Calculated properties

formula, space group, functional, result
Cu₃CdTi₄O₁₂, Im3̄, DFT (r2SCAN), unit cell volume (Z = 2) 402.8 Å³; volume per atom 10.07 Å³
Ag₃SbSe₄, I4̄2m, HSE06+D3, unit cell volume 423.0 Å³; number of formula units Z 2
B20 RuGe, P2₁3, PET-MAD-S 1.6 (machine-learned potential), unit cell volume (8 atoms) 115.5 Å³; volume per atom 14.44 Å³
ZnGa3ON3, P3m1, DFT (r2SCAN), unit cell volume 92.16 Å³; number of atoms in the cell 8
TaVCoB₅, R3̄m, DFT (r2SCAN), conventional cell volume (hexagonal axes) 402.7 Å³; number of formula units Z 6
VCr3Ni3, P-6m2, DFT (r2SCAN), unit cell volume (Z = 1) 80.57 Å³; volume per atom 11.51 Å³
ordered Ta₀.₅Nb₁.₅Ru, Amm2, DFT (r2SCAN), cell volume 198.3 Å³; number of atoms in the cell 12
β-thulium pyrosilicate, -, DFT (r2SCAN), unit cell volume 276.5 Å³; number of formula units Z 2; volume per atom 12.57 Å³
Sn₂Si₃Ge₃, Pm, DFT (r2SCAN), volume of the unit cell 197.0 Å³; number of formula units Z 1; volume per atom 24.62 Å³
TaAs, P63mc, DFT-PBEsol, unit cell volume 72.35 Å³; number of formula units Z 2; volume per atom 18.09 Å³
SrP, C2/m, DFT (r2SCAN), unit cell volume 502.9 Å³; number of atoms in the cell 16; volume per atom 31.43 Å³
Cd₂Hg₂SeTe₃, R3m, DFT-PBE, unit cell volume (hexagonal axes) 838.8 Å³; number of formula units Z 3; volume per atom 34.95 Å³
Ag₂HgSiSeTe₃, Cm, PET-OMat-S (machine-learned potential), unit cell volume 495.6 Å³; number of atoms in the cell 16
zircon dysprosium orthovanadate, -, DFT-PBEsol, unit cell volume (Z = 4) 315.8 Å³
FePt6Ni, P4/mmm, EAM (force field), unit cell volume (Z = 1) 111.2 Å³
MgAgZn₂, P4mm, DFT (r2SCAN), cell volume V 64.64 Å³; number of formula units Z 1
NaLiBaGeS₄, I4̄, DFT (r2SCAN), volume of the unit cell 379.2 Å³; number of atoms in the cell 16; volume per atom 23.70 Å³
bismuth oxyselenide, I4/mmm, PET-OMat-S (machine-learned potential), cell volume (10 atoms) 190.6 Å³
Hf₂ZrTaN₄, I4̄m2, WC, cell volume V (16 atoms) 181.0 Å³
LiAg2Al, Fm-3m, DFT (LDA), unit-cell volume 234.6 Å³; number of atoms in the cell 16
PbTa2O6, C2/m, DFT (r2SCAN), unit cell volume 267.5 Å³; number of formula units Z 2
NaCeP₂Se₆, P2₁/c, vdW-DF-cx, cell volume 993.6 Å³; number of formula units Z 4; volume per atom 24.84 Å³
W₂Mn₇B₆, P4̄2₁m, DFT (r2SCAN), cell volume V 287.1 Å³; number of formula units Z 2
In3S, R-3m, hybrid DFT (HSE06), "cell volume (hexagonal axes, 12 atoms) 306.4 Å³"
Cu₄SnGeTe₆, Cm, PET-OMat-S (machine-learned potential), cell volume 683.4 Å³; number of formula units Z 2
In₂GaAlSb₂As₂, P1, DFT (r2SCAN), unit cell volume 228.4 Å³; number of formula units Z 1
NaLiTlBi, F4̄3m, r2SCAN+rVV10, unit cell volume 398.2 Å³; number of formula units Z 4
Y₂ZnGeO₆, R3̄, hybrid DFT (HSE06), unit cell volume (hexagonal axes) 335.5 Å³; number of atoms in the cell 30
Cu2MgCl4, Aem2, DFT-PBEsol, volume of the unit cell (28 atoms) 605.1 Å³
ZnGeTe₃, Pm, PET-OMAD-S (machine-learned potential), cell volume 552.2 Å³; number of formula units Z 4
ScCoC, P4₂/mmc, DFT (r2SCAN), volume of the unit cell 78.12 Å³; number of formula units Z 2
Li3Cd2AuO6, C2/m, DFT (r2SCAN), volume of the unit cell 266.4 Å³; number of formula units Z 2; volume per atom 11.10 Å³